Calculated properties

GeAs4Se8 (#216); a search for surface states (r2SCAN+rVV10) (remark: may differ on a face or cut of like energy); calculated extension of empty surface states into the gap from the conduction band edge: 0.00 eV; calculated extent of occupied surface states into the band gap: 0.14 eV; calculated energy range of the band gap covered by surface states: 0.14 eV
CaTa2O6 (Pnma); a search for surface states (r2SCAN); calculated extension of empty surface states into the gap from the conduction band edge: 0.00 eV; calculated extent of occupied surface states into the band gap: 0.64 eV; calculated energy range of the band gap covered by surface states: 0.64 eV
TaSb3O7 (#20); a search for surface states (r2SCAN) (remark: the crystal distorts in a learned potential); calculated extension of empty surface states into the gap from the conduction band edge: 0.00 eV; calculated extent of occupied surface states into the band gap: 0.00 eV; calculated energy range of the band gap covered by surface states: 0.00 eV